Simulation summary

Au4BiSb3 (Pm-3m, No. 221) by DFT-r2SCAN → nearest-neighbour bond length d(Au–Bi) 2.88 angstrom, nearest-neighbour bond length d(Au–Sb) 2.88 angstrom
Zr12ZnIn3 (P4/mmm, No. 123) by DFT-r2SCAN → nearest-neighbour bond length d(Zr–Zn) 3.07 angstrom, first-neighbor distance r(Zr–Zr) 3.07 angstrom, nearest-neighbour bond length d(Zr–In) 3.14 angstrom
C2H8CdN4O8Re2S2 (P-1, No. 2) by r2SCAN+rVV10 → nearest-neighbour bond length d(N–H) 1.01 angstrom, nearest-neighbour bond length d(C–N) 1.32 angstrom, nearest-neighbour bond length d(Re–O) 1.71 angstrom, nearest-neighbour bond length d(C–S) 1.73 angstrom, nearest-neighbour bond length d(Cd–O) 2.31 angstrom
SiAs (R-3m) by r2SCAN+rVV10 → first-neighbor distance r(Si–Si) 2.32 angstrom, nearest-neighbour bond length d(Si–As) 2.38 angstrom
Ca5Zn4Al (P4/mmm) by DFT-r2SCAN → nearest-neighbour bond length d(Ca–Zn) 3.15 angstrom, nearest-neighbour bond length d(Ca–Al) 3.21 angstrom
Ba2NdSbO6 (R-3, No. 148) by DFT-r2SCAN → nearest-neighbour bond length d(Sb–O) 2.00 angstrom, nearest-neighbour bond length d(Nd–O) 2.33 angstrom, nearest-neighbour bond length d(Ba–O) 2.80 angstrom
CaLa4As5 (Immm, No. 71) by r2SCAN+rVV10 → nearest-neighbour bond length d(La–As) 3.03 angstrom, nearest-neighbour bond length d(Ca–As) 3.07 angstrom
C10H12Br4CoN2 (P-1, No. 2) by r2SCAN+rVV10 → nearest-neighbour bond length d(N–H) 1.03 angstrom, nearest-neighbour bond length d(H–C) 1.08 angstrom, nearest-neighbour bond length d(Co–Br) 2.39 angstrom